According to r2SCAN, Hf2Ni9Zn in P4/mmm has an electric field gradient Vzz at Hf of 0.56 ×10²¹ V/m², an asymmetry parameter η of the Hf EFG tensor of 0.00, a Hf NQCC (absolute value) of 45.8 MHz, a Hf NQR frequency ν_NQR (highest line) of 9.82 MHz, an electric field gradient Vzz at Zn of -0.14 ×10²¹ V/m² and an asymmetry parameter η of the Zn EFG tensor of 0.00.
According to r2SCAN, YRh2GaGe in I4mm has a mean atoms-in-molecules (AIM) charge on Y of 1.80 e, a mean atoms-in-molecules (AIM) charge on Rh of -0.81 e, a mean atoms-in-molecules (AIM) charge on Ga of 0.04 e and a mean atoms-in-molecules (AIM) charge on Ge of -0.22 e.
According to HSE06, CsSbH in C2/m has a calculated minimum direct band gap of 1.60 eV and a calculated band-gap energy (incl. SOC) of 1.23 eV.
At the r²SCAN+rVV10 level, Li2BaHfCl8 in C2/m shows an effective electron mass in the c direction of 1.9 m_e, an electron mass parallel to the b-axis of 2.4 m_e and a me* (⊥ bc) of 14 m_e.
At the DD-RSH-CAM level, N replacing O (NO) in SrSnTeO6 in P312 shows a charge-state transition level (+/0) referenced to the VBM of 2.71 eV, a charge-state transition level (+/0) under the CBM of 3.92 eV, a charge-state transition level (0/−) referenced to the VBM of 4.68 eV and a charge-state transition level (0/−) under the CBM of 1.96 eV.
At the r2SCAN level, CaSc2Te4 in C2/m shows a density of 4.75 g/cm³, a decomposition energy ΔEd (compound minus competing phases) of 4 meV/atom and an atomization energy per atom of 4.32 eV per atom.
At the r2SCAN level, lanthanum in Im-3m shows a wavelength of the reflectance dip of 690 nm and a R_min at the reflectivity dip of 65 %.
According to r2SCAN, BeHgZnS3 in Imm2 (+0.75% biaxial strain in the (100) plane) has a calculated Eg (direct) of 1.631 eV.